{"compound": "Ag3KSe2", "space_group": "C2/m, monoclinic", "method": "HSE06", "total moment μ_tot [μB per formula unit]": 0.00}
{"compound": "MnAg2Ga", "space_group": "P4/mmm", "method": "LDA", "total moment μ_tot [μB per formula unit]": 0.00}
{"compound": "UTlO3", "space_group": "Pm-3m, cubic", "method": "r2SCAN", "total moment μ_tot [μB per formula unit]": 0.00}
{"compound": "Dy2TaNbO8", "space_group": "P2", "method": "PBEsol+U", "remark": "another spin order may be lower", "total moment μ_tot [μB per formula unit]": 10.00}
{"compound": "LiNa5O3", "space_group": "C2/m, monoclinic", "method": "PBE", "total moment μ_tot [μB per formula unit]": 0.00}
{"compound": "ThPbF6", "space_group": "P-6m2, hexagonal", "method": "PBE", "total moment μ_tot [μB per formula unit]": 0.00}
{"compound": "CoPtNi2", "space_group": "P4mm", "method": "HSE06", "remark": "another spin order may be lower", "total moment μ_tot [μB per formula unit]": 4.01}
{"compound": "Pb2MgF6", "space_group": "P-3", "method": "r2SCAN", "total moment μ_tot [μB per formula unit]": 0.00}
{"compound": "BaCsF3", "space_group": "R3c, rhombohedral", "method": "HSE06", "total moment μ_tot [μB per formula unit]": 0.00}
{"compound": "Ni11Mg", "space_group": "C2/m, monoclinic", "method": "r2SCAN", "total moment μ_tot [μB per formula unit]": 7.28}
{"compound": "ZnCu24Ba7O32", "space_group": "P1, triclinic", "method": "r2SCAN+U", "total moment μ_tot [μB per formula unit]": 0.00}
{"compound": "Li4P2S6", "space_group": "P-31m", "method": "r2SCAN", "total moment μ_tot [μB per formula unit]": 0.00}
{"compound": "CdBa2Li2Te3F2", "space_group": "Imm2, orthorhombic", "method": "r2SCAN", "total moment μ_tot [μB per formula unit]": 0.00}
{"compound": "chromium tribromide", "space_group": "R-3, rhombohedral", "method": "r2SCAN+D4", "total moment μ_tot [μB per formula unit]": 3.0}
{"compound": "Ba3Ge2P4", "space_group": "P21/c", "method": "r2SCAN+rVV10", "total moment μ_tot [μB per formula unit]": 0.00}
{"compound": "SnMg2F6", "space_group": "C2/c, monoclinic", "method": "HSE06", "total moment μ_tot [μB per formula unit]": 0.00}
{"compound": "TiCsTe2", "space_group": "C2/c, monoclinic", "method": "PBEsol", "total moment μ_tot [μB per formula unit]": 1.0}
{"compound": "MoVS4", "space_group": "P-6m2", "method": "SCAN", "total moment μ_tot [μB per formula unit]": 0.97}
{"compound": "lead(II) oxide", "space_group": "Ibam, orthorhombic", "method": "r2SCAN+rVV10", "total moment μ_tot [μB per formula unit]": 0.00}
{"compound": "U2Co3Al", "space_group": "P63/mmc", "method": "r2SCAN", "total moment μ_tot [μB per formula unit]": 0.00}
{"compound": "Sr2PdO3", "space_group": "Immm", "method": "r2SCAN+rVV10", "total moment μ_tot [μB per formula unit]": 0.00}
{"compound": "orthorhombic CuSrO2", "method": "BEEF-vdW", "remark": "other calculations of this phase find no net moment", "total moment μ_tot [μB per formula unit]": 0.70}
{"compound": "SnNa4", "space_group": "R-3m, rhombohedral", "method": "r2SCAN", "total moment μ_tot [μB per formula unit]": 0.00}
{"compound": "FeAgBO3", "space_group": "P-1, triclinic", "method": "PBE+U", "total moment μ_tot [μB per formula unit]": 0.00}
{"compound": "Si2O13S3", "space_group": "P63/m, hexagonal", "method": "r2SCAN", "total moment μ_tot [μB per formula unit]": 0.00}
{"compound": "Ni2PtRh2Cu3", "space_group": "Cm, monoclinic", "method": "HSEsol", "remark": "another spin order may be lower", "total moment μ_tot [μB per formula unit]": 4.04}
{"compound": "FeCrB2O6", "space_group": "R-3, rhombohedral", "method": "r2SCAN+rVV10", "total moment μ_tot [μB per formula unit]": 2.0}
{"compound": "ScPdGe", "space_group": "P-62m", "method": "r2SCAN", "total moment μ_tot [μB per formula unit]": 0.00}
{"compound": "CuRuC5N6O", "space_group": "I4mm, tetragonal", "method": "DD-RSH-CAM", "remark": "another spin order may be lower", "total moment μ_tot [μB per formula unit]": 1.00}
{"compound": "tetragonal yttrium oxychloride", "space_group": "P4/nmm, tetragonal", "method": "vdW-DF3-opt2", "total moment μ_tot [μB per formula unit]": 0.00}
{"compound": "Ar2LaInF6", "space_group": "Fm-3m", "method": "HSE06", "total moment μ_tot [μB per formula unit]": 0.00}
{"compound": "europium monoxide", "space_group": "Fm-3m, cubic", "method": "revPBE+D3", "total moment μ_tot [μB per formula unit]": 6.97}